DFT results

Formula & Space group & Functional & zz component of the B electric-field-gradient tensor in its principal axis system [×10²¹ V/m²] & EFG asymmetry parameter η at the B site & abs(C$_{Q}$) for B [MHz] & max. NQR freq. (B) [MHz] \\
\hline
Mn3B & I-4 & DFT (r2SCAN) & 0.55 & 0.66 & 0.544 & 0.291 \\